Task: estimate the RPBE result for breithauptite (NiSb) in P63/mmc (slab: large).
Answer: adsorption energy of atomic carbon at the GGA-RPBE level 3.16 eV, DFT-RPBE CH3 adsorption energy 1.03 eV and RPBE adsorption energy difference ΔE_C − ΔE_CH3 2.13 eV